Computed values

According to PBE+U, Ba2 Ca1 Mn3 O9 (space group Cmm2) (remark: another spin order may be lower) has a magnetic moment of 9.16 μB per formula unit.
At the PBEsol level, Bi2 Sr1 Zn1 (space group I4/mmm) shows a total spin moment per formula unit of 0.00 μB.
According to r2SCAN, Ge1 K2 O2 S1 (space group C2/m) has a total magnetic moment per formula unit of 0.00 μB.
According to r2SCAN+rVV10, Al2 As4 Hg1 Si1 (space group I2_12_12_1) has a net moment per formula unit of 0.00 μB.
At the r2SCAN level, Br1 S1 Zr1 (space group Pmmn) shows a net magnetic moment per formula unit of 0.00 μB.
At the r2SCAN+rVV10 level, BaBeSiO4 (space group P63) shows a total magnetic moment of 0.00 μB/formula unit.
At the r2SCAN level, Cl1 La3 O4 (space group P4/mmm) shows a magnetic moment per formula unit of 0.00 μB.
According to rev-vdW-DF2, Ca1 Cu1 O2 (space group Amm2) has a total spin moment per formula unit of 0.00 μB.
At the PBEsol level, Au1 Mn1 Sb1 (space group F-43m) (remark: not the ground state) shows a total spin moment of 4.62 μB/formula unit.
At the r2SCAN+U level, Na1 O8 Ti4 (space group P-1) shows a total spin moment of 1.00 μB/formula unit.
According to r2SCAN+rVV10, Ca3 Sn1 Te4 (space group Cmmm) has a magnetic moment per formula unit of 0.00 μB.
According to PBEsol+SOC, C3 Cs1 Mn1 N3 (space group Fm-3m) has a total spin moment of 1.00 μB/formula unit.